At the PBEsol level, Cu3O3SSr [No. 6] (remark: doubtful: the cell and its end members may not have kept one structure) shows a ΔE_mix vs. Cmmm SrCu3O4 and Cmmm SrCu3S4 of 77.95 meV per atom.